DFT results

With SOGGA, we obtain for a neutral vanadium-on-Zn antisite defect in AlVZnO4 in Imma (periodic cell with 28 atoms) a density of states within about 0.4 eV of the Fermi level of 0.452 states/eV per atom, a spin polarisation near the Fermi level of 54.19 %, a net spin moment of the cell of 9.02 μB and a largest spin moment on one atom of 1.953 μB.

With r²SCAN+rVV10 with HSE06 band edges, we obtain for Si on P's site in K2AuP in Cmcm (in the growth that favours it most) a formation energy with Fermi level at valence band top (charge -1) of 1.33 eV.

With r²SCAN, we obtain for Ga2Ir2LaSr in P-3m1 a width of hyperbolic range of 0.00 eV and a mean interband ε2 from 800 to 2500 nm of 29.

With r²SCAN shifted to the HSE06 gap + spin-orbit coupling, we obtain for Fr2TlZrOF5 in I4mm an onset of direct absorption at 1 per μm of 5.27 eV, a calculated onset above band gap of 0.25 eV, an onset of direct absorption at 10 per μm of 5.33 eV, a direct absorption at 589 nm of 0.00 per μm and an efficiency of an ideal solar cell 0.5 μm thick by direct absorption of 0.0 %.

Calculations on Na3CrP2O8 in C2/m with r²SCAN+U yield a volume of 11 Å³/atom.

Calculations on a substitutional Nb impurity at the Sn site (Nb_Sn) in SnBiSbO6 in P-31c with r²SCAN with HSE06 band edges yield a zero phonon line (hole capture at charge 0) of 2.47 eV, a relaxation energy (hole capture at charge 0) of 0.82 eV, a mean phonon energy (hole capture at charge 0) of 67 meV, a lower bound on the Huang Rhys factor (hole capture at charge 0) of 12.3 and an emission peak if radiative (hole capture at charge 0) of 1.64 eV.

Calculations on Nb3Pd in Cmmm with r²SCAN yield a bulk modulus of 187 GPa.

Calculations on Ba2BiPtO6 in Fm-3m with r²SCAN yield a states at Fermi level with spin-orbit coupling of 0.71 per eV per atom.

With r²SCAN, we obtain for CoMnLaC2 in I-4m2 a calculated band gap of 0.0 eV.

With r²SCAN, we obtain for NbZr5 in Cmmm a bulk modulus of 94 GPa.

Calculations on Fe2Ni9Pd in P4/mmm with r²SCAN + spin-orbit coupling yield an orbital moments (spins along c, Pd) of 0.030 μB and an orbital moments (spins along a, Pd) of 0.020 μB.

Calculations on Ti5ScN4 in C2/m with r²SCAN (remark: metallic, and in good metals electrons carry most of the heat) yield a bulk over shear modulus of 1.54, a longitudinal sound speed of 8.89 km/s, a transverse sound speed of 5.24 km/s, a mean sound speed of 5.81 km/s, a Debye temperature of 763 K and a minimum lattice thermal conductivity of 2.1 W/(m K).

Calculations on Pt6CrW in P4/mmm with r²SCAN + spin-orbit coupling yield an orbital moments (spins along c, W) of -0.041 μB, an orbital moments (spins along c, Cr) of 0.057 μB and an orbital moments (spins along a, W) of -0.039 μB.

Calculations on AlAu2Ca in R-3m with WC yield an energy of formation of -0.7 eV/atom.

Calculations on Sr3Au4Al4 in I-43m with r²SCAN yield an energy of formation of -0.7 eV/atom.

With r²SCAN, we obtain for WLi2NaO3F3 in R3 a volume of 11 Å³/atom.

Calculations on valence-band holes in magnesium sulfide in R3m with r²SCAN + spin-orbit coupling yield a highest power factor over relaxation time (300 K) of 7.1 ×10¹⁰ W/(m K² s).

Calculations on Zn4VNb in F-43m with r²SCAN yield a field gradient Vzz (Nb) of 0.00 ×10²¹ V/m², a field gradient Vzz (V) of 0.00 ×10²¹ V/m², a field gradient Vzz (Zn) of 3.54 ×10²¹ V/m², a field gradient's asymmetry (Zn) of 0.00, a quadrupole coupling size (Zn) of 10.4 MHz and a highest NQR line (Zn) of 3.13 MHz.

With HSE06, we obtain for the (11-1) surface of CuAlTeSe in Cc (ending in Se over Al, from the bulk band edges) a surface electron affinity of 3.4 eV.

With r²SCAN, we obtain for CuGa2SbTe2 in I-4m2 a density of 5.76 g/cm³, an energy above competing phases of 10 meV/atom and a cohesive energy of 3.07 eV/atom.

Calculations on Ti5As2S in Pbam with r²SCAN yield a volume of 16 Å³/atom.

With r²SCAN, we obtain for La6FeSn2 in Fm-3m a width of the hyperbolic range of photon energy of 0.00 eV, a chroma C* of 4, a lightness L* of 76, a redness a* of -3, a yellowness b* of -3 and a least plasma energy over polarisations of 2.95 eV.

With HSE06, we obtain for CrPoO2 in R-3m a sizes of the largest moments within atomic spheres (Cr) of 2.59 μB.

With r²SCAN shifted to the HSE06 gap, we obtain for SnTe3O8 in Ia-3 an onset of direct absorption at 10 per μm of 4.98 eV, a direct absorption at 589 nm of 0.00 per μm and an efficiency of an ideal solar cell 0.5 μm thick by direct absorption of 0.0 %.

Calculations on the H interstitial (H_i) in SrB2S4 in P21/c (under the most favorable growth conditions for the defect) with r²SCAN with HSE06 band edges yield a formation energy with Fermi level in mid gap of 0.78 eV.

With HSE06, we obtain for C12H16Cl2N4O5 in P-1 a calculated least direct gap of 3.67 eV and a calculated band gap with spin-orbit coupling of 3.64 eV.

Calculations on zinc silicate-III with r²SCAN yield a bulk modulus of 87 GPa.

With PBEsol, we obtain for SnMgCa2N in P4/mmm a lowest optical phonon at the zone centre (negative if imaginary) of 70.91 cm⁻¹.

With LDA, we obtain for Al4PBiSb2 in P-4m2 a lowest optical phonon at the zone centre (negative if imaginary) of 42.87 cm⁻¹.

Calculations on Pd3Mg2F15 in P-1 with r²SCAN (remark: the magnetic order is undecided) yield a net moment of 0.1 μB/atom.

With vdW-DF3-opt1, we obtain for tetragonal AlPt3 in P4/mbm a density of states within about 0.4 eV of the Fermi level of 0.538 states/eV per atom.

With PBEsol, we obtain for TiCsO6Cl in P312 (+2.4% (0001) biaxial strain) a lowest optical phonon at the zone centre (negative if imaginary) of 12.15 cm⁻¹.